Computed values

Task: estimate the DFT (r2SCAN) result for rhombohedral Ti4Co7Sn6 in R-3m.
Answer: total magnetic moment per atom 0.00 Bohr magnetons per atom

Task: estimate the r2SCAN+U result for Cr2(SO4)3 in R-3.
Answer: total magnetic moment per atom 0.00 Bohr magnetons per atom

Task: estimate the DFT (r2SCAN) result for orthorhombic GdRe4Si2 in Pnnm.
Answer: total magnetic moment per atom 0.00 Bohr magnetons per atom

Task: estimate the r2SCAN+rVV10 result for NaAlSn5 in P1.
Answer: total magnetic moment per atom 0.00 Bohr magnetons per atom

Task: estimate the r2SCAN+rVV10 result for cubic Bi2Tc2O7 in Fd-3m.
Answer: total magnetic moment per atom 0.00 Bohr magnetons per atom

Q: What does DFT (LDA) give for orthorhombic Fe2Pd6Au in Fmmm (spins ferromagnetic)?
A: The total magnetic moment per atom is 0.88 Bohr magnetons per atom.

Q: What does r2SCAN+rVV10 give for Cs2PuAs2O6 in C2/m?
A: The total magnetic moment per atom is 0.00 Bohr magnetons per atom.

Q: What does DFT (r2SCAN) give for Zr2InC MAX phase in P63/mmc?
A: The total magnetic moment per atom is 0.00 Bohr magnetons per atom.

Task: estimate the DFT (r2SCAN) result for Ti4Cu8Al3Sb in Pm-3m.
Answer: total magnetic moment per atom 0.00 Bohr magnetons per atom

Q: What does DFT (r2SCAN) give for orthorhombic Mn2GaAl in Pmmm?
A: The total magnetic moment per atom is 0.00 Bohr magnetons per atom.

Task: estimate the r2SCAN+rVV10 result for tetragonal Y2O2Se (yttrium oxyselenide) in I4/mmm.
Answer: total magnetic moment per atom 0.00 Bohr magnetons per atom

Q: What does DFT (r2SCAN) give for hexagonal Sc2Co3Ir3B4 in P6/mmm (+3.38% shear strain between [1-100] and [0001])?
A: The total magnetic moment per atom is 0.15 Bohr magnetons per atom.